Computed values

Ta2Al4C5 (space group R-3m) was studied in linear response in PBEsol, where its electron-phonon coupling strength equals 0.61.
Within linear response in r2SCAN, NaSc2S3 (space group P-3m1) (spin-orbit: if heavy) is found to have an electron-phonon coupling strength of 0.36.